Calculated properties

1. Ag2CdSiTeSe3 (Cm), holes: r2SCAN+SOC (remark: The undoped crystal's own electrons and holes change the coefficient by 10 μV/K or more up to 10¹⁸ per cm³ at 600 K and up to 10¹⁹ at 900 K, and the second set's often at heavier doping and lower temperature too. Those values, of which some even have their sign reversed, hang on the gap, and on giving electrons and holes the same relaxation time. r2SCAN usually makes a gap too narrow. HSE06 gives these bands a gap of 1.20 eV) Seebeck coefficient S at T = 300 K and doping concentration 1e+18 cm⁻³ 609 uV/K, Seebeck coefficient S at T = 300 K and doping concentration 1e+19 cm⁻³ 412 uV/K, Seebeck coefficient S at T = 300 K and doping concentration 1e+20 cm⁻³ 220 uV/K, Seebeck coefficient S at T = 300 K and doping concentration 1e+21 cm⁻³ 52 uV/K